First-principles data

With DD-r²SCANH with spin-orbit coupling, we obtain for chalcopyrite CuAlS2 in I-42d a calculated energy band gap of 3.47 eV. When CuAlS2 (I-42d) is measured, the band gap is 3.5 eV (chalcopyrite, direct). Calculations on MnFeO3(OH) in C2/m with r²SCAN+rVV10 yield a calculated E_g (direct) of 0.81 eV. With r²SCAN, from the Fermi surface, we obtain for ZrNiP in P63/mmc an average plasma frequency ω_p of 4.06 eV. With HSE06 hybrid DFT, we obtain for BaSrSF2 in P3m1 a volume per atom of 22.9 Å³ per atom.